TlB3O5 [P212121] was studied in r2SCAN, where its energy above the ground-state hull equals 0.0 meV/atom, its atomization energy per atom equals 6.21 eV per atom, its theoretical density equals 4.76 g cm⁻³ and its SOC-corrected formation energy equals -2.318 eV per atom. SbIr₇ [Fm3̄m] was studied in r2SCAN, where its average volume per atom equals 14.8 Å³/atom. Hf₂ON₂ [P1] was studied in r2SCAN, where its energy above the ground-state hull equals 0.0 meV/atom, its atomization energy per atom equals 7.50 eV per atom, its theoretical density equals 10.5 g cm⁻³ and its SOC-corrected formation energy equals -2.464 eV per atom. Fr₂RaNb₂O₇ [C2/m] was studied in r2SCAN, where its bulk/shear modulus ratio equals 1.68, its longitudinal sound velocity equals 3.05 km s⁻¹, its transverse sound velocity equals 1.76 km s⁻¹, its mean sound velocity v_m equals 1.95 km s⁻¹, its θ_D equals 223 K and its minimum lattice thermal conductivity equals 0.54 W/m-K. Within r2SCAN, MgMn₂Hg₂Te₅ [Cm] (using the MgCd₂Hg₂Te₅ cell parameters) is found to have a maximum spin magnetic moment on a single atom of 4.442 Bohr magnetons. Within r2SCAN, YSc₃InN₅ [Imm2] is found to have a heat of formation of -1.68 eV per atom. Zr₃NiRuRhIn₃ [P6̄] was studied in r2SCAN with the coupling to phonons, where its Sommerfeld constant γ from r2SCAN equals 33.51 mJ/(mol K²). Ta3VPd4 [I4mm] was studied in PBEsol, where its heat of formation equals -0.31 eV per atom. ZnMnO(PO₄) [C2/c] (at T = 300 K) was studied in r2SCAN+U, where its heat-carrier mean free path (median) equals 2.0 nm, its median v_g (heat carriers) equals 2.4 km s⁻¹ and its median τ_ph (heat carriers) equals 0.88 ps. Within r2SCAN, TaSi2 on Si(001), with segregated Te is found to have an interfacial energy of 1.64 J/m². CdHgO2 [I-42d] was studied in r2SCAN, where its theoretical VBM–CBM gap equals 0.00 eV. Sc₃Mg₂ [P4/mmm] was studied in r2SCAN, where its elastic constant C11 equals 72.5 GPa, its elastic constant C12 equals 36.2 GPa, its elastic constant C13 equals 49.6 GPa, its elastic constant C33 equals 60.1 GPa, its elastic constant C44 equals 59.2 GPa and its elastic constant C66 equals 51.8 GPa. Cs₅PmO₄ [Pmmn] was studied in r2SCAN+rVV10, where its effective hole mass parallel to a equals 1.8 m_e, its c-axis hole mass m_h,c equals 3.3 m_e and its hole eff. mass (b direction) equals 3.5 m_e. Within r2SCAN+U, Cr₂VMoO₆ [R3] is found to have an average phonon frequency of the Cr atoms of 300 1/cm, an average phonon frequency of the V atoms of 294 1/cm, an average phonon frequency of the Mo atoms of 227 1/cm and an average phonon frequency of the O atoms of 468 1/cm. Within r2SCAN+rVV10, orthorhombic AlGaN₂(010) [wurtzite (10-10)] on top of tetragonal KAlF₄(001) is found to have an interface separation energy of 0.384 J/m², a minimum atom–atom distance between film and substrate of 2.69 angstrom and an interface dipole potential of 0.872 eV. Within HSE06, YCdAsO [P4/nmm] is found to have a theoretical direct gap E_g,dir of 1.559 eV and a hole eff. mass (directional harmonic avg.) of 0.386 m_e. A complex of hydrogen at an interstitial site and a sodium-for-magnesium substitution (Hᵢ–Na(Mg)) in MgO was studied in r2SCAN, where its metastable (0/-) thermodynamic transition level above the valence band edge equals 5.23 eV and its metastable (-/2-) thermodynamic transition level above the valence band edge equals 3.96 eV. Pt4AuP [C2/c] was studied in r2SCAN, where its electronic DOS at the Fermi energy equals 0.42 per eV per atom. Within r2SCAN, SrPd2In5 [Immm] is found to have an intrinsic resistivity at 300 K of 15.0 uOhm cm. Within r2SCAN+rVV10 with HSE06 band edges, a zinc antisite on the magnesium site (Zn(Mg)) in MgCd₂ZnTe₄ [I4̄] (under the most favorable growth conditions for the defect) is found to have a formation energy in the 0 charge state with the Fermi level at the valence band maximum of 0.01 eV. Ba2As6O11 [P1] was studied in r2SCAN, where its Ba 5p orbital occupancy per atom equals 5.9, its centroid of the occupied Ba 5p PDOS (E_VBM = 0) equals -10.90 eV, its As 4s orbital occupancy per atom equals 1.3, its centroid of the occupied As 4s PDOS (E_VBM = 0) equals -7.07 eV, its As 4p orbital occupancy per atom equals 1.8 and its centroid of the occupied As 4p PDOS (E_VBM = 0) equals -3.92 eV. Within HSE06, NaLuPo₂ [R3̄m] is found to have a theoretical VBM–CBM gap of 1.64 eV. Cu₅Si [P4/mmm] was studied in r2SCAN, where its ε_2 at 3 eV excluding the intraband (Drude) term equals 9.7 and its ε_2 at 5 eV excluding the intraband (Drude) term equals 7.7. Within PET-OMat-S (machine-learned potential), Li₂CaThTe₄ [P2/m] is found to have a heat of formation of -1.24 eV per atom. γ-BaAlF₅ [P2₁] was studied in r2SCAN (remark: signs depend on the cell's orientation), where its piezoelectric modulus d14 equals 5.8 pC/N, its piezoelectric modulus d16 equals -19.7 pC/N, its piezoelectric modulus d21 equals -7.8 pC/N, its piezoelectric modulus d22 equals 17.2 pC/N, its piezoelectric modulus d23 equals -0.5 pC/N and its piezoelectric modulus d25 equals 4.4 pC/N. the Al₀.₁₈₇₅Ga₀.₈₁₂₅As₀.₀₆₂₅P₀.₉₃₇₅–GaAs₀.₆₂₅P₀.₃₇₅ heterointerface grown on Al₀.₀₆₂₅Ga₀.₉₃₇₅P(001) was studied in HSE06 + spin-orbit coupling, where its CBO (GaAs₀.₆₂₅P₀.₃₇₅ − Al₀.₁₈₇₅Ga₀.₈₁₂₅As₀.₀₆₂₅P₀.₉₃₇₅) equals 0.095 eV, its VBO (Al₀.₁₈₇₅Ga₀.₈₁₂₅As₀.₀₆₂₅P₀.₉₃₇₅ − GaAs₀.₆₂₅P₀.₃₇₅) equals -0.548 eV, its theoretical E_g(Al₀.₁₈₇₅Ga₀.₈₁₂₅As₀.₀₆₂₅P₀.₉₃₇₅) equals 2.175 eV and its theoretical E_g(GaAs₀.₆₂₅P₀.₃₇₅) equals 1.722 eV. A lead-for-titanium substitution (Pb(Ti)) in L12 TiAl₃ (1 out of 8) was studied in r2SCAN+SOC, where its energy of substitution equals 4.28 eV. Rb2CaUSe4 [P2/m] was studied in r2SCAN+rVV10 shifted to the HSE06 gap, where its refractive index n for 589 nm light polarised at 39° to the c axis equals 2.10, its RI at 589 nm (vibration direction 22° from a) equals 2.24 and its refractive index n along [010] at λ = 589 nm equals 2.30. Within r2SCAN, the Mössbauer hyperfine parameters of 151Eu in EuPdPb₂ [Cmcm] is found to have a δ(Eu) relative to EuF₃ of -10.5 mm/s, an electric quadrupole interaction parameter eQV_zz for europium of -8.08 mm/s, a V_zz(Eu) of -6.43 ×10²¹ V/m² and a η_Q(Eu) of 0.48. Within r2SCAN, VRhGa₂ [Fm3̄m] is found to have a magnetic moment per atom of 0.67 μB/atom. Ba8As4OF2 [I4/mmm] was studied in r2SCAN+rVV10, where its electron eff. mass (ab plane) equals 0.39 m_e. NbSn [I4/mmm] was studied in RPA@r2SCAN, where its heat of formation equals -0.08 eV per atom.